{"formula": "monoclinic K3Sr(CO3)(PO4)", "sg": "P21/m", "xc": "r²SCAN", "energy above the ground-state hull [meV atom⁻¹]": 28, "atomisation energy per atom [eV/atom]": 5.13, "ρ [g/cm3]": 2.86}
{"formula": "triclinic Li3Cr2(CO3)2(PO4)2", "sg": "P1", "xc": "r2SCAN+U", "energy above the ground-state hull [meV atom⁻¹]": 60, "ρ [g/cm3]": 2.84}
{"formula": "monoclinic C4H8CuN2O6", "sg": "P21/c", "xc": "r2SCAN+rVV10", "energy above the ground-state hull [meV atom⁻¹]": 155, "atomisation energy per atom [eV/atom]": 4.53, "ρ [g/cm3]": 1.88}
{"formula": "cubic Sr2InRuO6", "sg": "Fm-3m", "xc": "r²SCAN", "energy above the ground-state hull [meV atom⁻¹]": 34, "atomisation energy per atom [eV/atom]": 5.12, "ρ [g/cm3]": 6.15}
{"formula": "Ag2Cu(SeO3)2", "sg": "C2/m", "xc": "r2SCAN+rVV10", "energy above the ground-state hull [meV atom⁻¹]": 59, "atomisation energy per atom [eV/atom]": 3.64, "ρ [g/cm3]": 5.47}
{"formula": "monoclinic Sr2NpHfO6", "sg": "C2/m", "xc": "r²SCAN", "energy above the ground-state hull [meV atom⁻¹]": 27, "atomisation energy per atom [eV/atom]": 6.65, "ρ [g/cm3]": 7.69, "ΔHf (incl. SOC) [eV/atom]": -3.502}
{"formula": "C14H11NO2", "sg": "P-1", "xc": "r2SCAN+rVV10", "energy above the ground-state hull [meV atom⁻¹]": 167, "atomisation energy per atom [eV/atom]": 5.31, "ρ [g/cm3]": 1.53}
{"formula": "rhombohedral Na3CdIn3Br8", "sg": "R-3m", "xc": "r2SCAN+rVV10", "energy above the ground-state hull [meV atom⁻¹]": 48, "atomisation energy per atom [eV/atom]": 2.81, "ρ [g/cm3]": 4.10}
{"formula": "monoclinic ThTeSeI2", "sg": "C2/m", "xc": "r2SCAN+rVV10", "energy above the ground-state hull [meV atom⁻¹]": 60, "atomisation energy per atom [eV/atom]": 4.14, "ρ [g/cm3]": 5.99, "ΔHf (incl. SOC) [eV/atom]": -1.242}
{"formula": "orthorhombic TlNbOCl4", "sg": "Pbca", "xc": "r2SCAN+rVV10", "energy above the ground-state hull [meV atom⁻¹]": 6, "atomisation energy per atom [eV/atom]": 4.25, "ρ [g/cm3]": 4.18, "ΔHf (incl. SOC) [eV/atom]": -1.765}
{"formula": "trigonal Ac3Cu2MnO9", "sg": "P-3m1", "xc": "r2SCAN+U", "energy above the ground-state hull [meV atom⁻¹]": 2, "ρ [g/cm3]": 9.18, "ΔHf (incl. SOC) [eV/atom]": -2.560}
{"formula": "tetragonal Na2PbCdTe4", "sg": "I-4", "xc": "r2SCAN+rVV10", "energy above the ground-state hull [meV atom⁻¹]": 159, "atomisation energy per atom [eV/atom]": 2.62, "ρ [g/cm3]": 4.80, "ΔHf (incl. SOC) [eV/atom]": -0.519}
{"formula": "CaYAsSe", "sg": "R3m", "xc": "r2SCAN+rVV10", "energy above the ground-state hull [meV atom⁻¹]": 79, "atomisation energy per atom [eV/atom]": 5.08, "ρ [g/cm3]": 4.63}
{"formula": "rhombohedral Ho6WO12", "sg": "R-3", "xc": "r²SCAN", "remark": "4f levels left out", "energy above the ground-state hull [meV atom⁻¹]": 0.0, "ρ [g/cm3]": 9.03, "ΔHf (incl. SOC) [eV/atom]": -3.668}
{"formula": "CsMn3O6", "sg": "C2/m", "xc": "r2SCAN+U", "energy above the ground-state hull [meV atom⁻¹]": 0.0, "ρ [g/cm3]": 4.21}
{"formula": "rhombohedral La3AmZr4O14", "sg": "R-3m", "xc": "r²SCAN", "energy above the ground-state hull [meV atom⁻¹]": 1, "atomisation energy per atom [eV/atom]": 7.22, "ρ [g/cm3]": 6.63, "ΔHf (incl. SOC) [eV/atom]": -3.741}